First-principles data

r²SCAN predicts that Tm₁₁S₁₄ (space group C2/m, monoclinic) (remark: 4f moments left out) has a net magnetisation per formula unit of 0.00 μ_B.
r2SCAN+D4 predicts that Sb2PSe2 (space group C2/m) has a net magnetisation per formula unit of 0.00 μ_B.